First-principles data

DFT-PBEsol run on AlSb (aluminum antimonide) finished: unit cell volume = 234.8 Å³, number of atoms in the cell = 8
MACE-MPA-0 (machine-learned potential) run on NiMo7 (P4/mmm) finished: unit cell volume (Z = 1) = 121.4 Å³